Calculated properties

LiAuH2 in R-3m / DFT-PBEsol / cell volume V (hexagonal axes): 120.9 Å³ / number of atoms in the cell: 12
rhombohedral Co3 Cr1 in R-3m / MEAM (force field) / cell volume V (hexagonal axes): 134.5 Å³ / number of atoms in the cell: 12 / volume per atom: 11.21 Å³
hexagonal Cs2 Hg3 Pb4 Rh3 in P6/mmm / DFT-r2SCAN / cell volume V: 376.6 Å³ / number of atoms in the cell: 12
cubic Al1 Co2 Mn1 in Fm-3m / DFT-r2SCAN / cell volume V (16 atoms): 181.4 Å³
trigonal Mo2 Nb1 in P-3m1 / MACE-MPA-0 (machine-learned potential) / cell volume V (Z = 1): 49.38 Å³ / volume per atom: 16.46 Å³
Fe8Al2Si in C2/m / DFT-PBEsol / cell volume V (22 atoms): 240.2 Å³ / volume per atom: 10.92 Å³
triclinic As2 S4 Sr1 in P1 / DFT-PBEsol / cell volume V (Z = 1): 174.4 Å³
tetragonal Cr2 Mo3 in P4/mmm / OFR2 / cell volume V (Z = 2): 137.7 Å³ / volume per atom: 13.77 Å³
orthorhombic Ta13 W3 in Amm2 / DFT-r2SCAN / cell volume V (Z = 2): 562.9 Å³ / volume per atom: 17.59 Å³
Cu3CoGe4O12 in Im-3 / DFT-r2SCAN / cell volume V: 370.4 Å³ / number of atoms in the cell: 40
BaPbIrO4 in I4mm / MACE-MPA-0 (machine-learned potential) / cell volume V: 214.9 Å³ / number of atoms in the cell: 14 / volume per atom: 15.35 Å³
tetragonal Au1 La3 Zn2 in P4/mmm / DFT (LDA) / cell volume V: 147.0 Å³ / number of formula units Z: 1
orthorhombic Ag2 Ge1 O3 in Cmc21 / DFT-r2SCAN / cell volume V (Z = 4): 343.0 Å³
hexagonal Al9 Ba1 Fe2 in P6/mmm / DFT-PBE / cell volume V (12 atoms): 218.4 Å³
fergusonite LaNbO4 in C2/c / DFT-PBEsol / cell volume V (24 atoms): 325.7 Å³ / volume per atom: 13.57 Å³
CrV2O7 in P-1 / DFT-r2SCAN / cell volume V: 159.2 Å³ / number of atoms in the cell: 10